First-principles data

formula	symmetry	method	Vzz at the Pa nucleus [×10²¹ V/m²]	EFG asymmetry (Pa)
monoclinic PaBr₅	No. 14	r2SCAN+rVV10	-18.8	0.27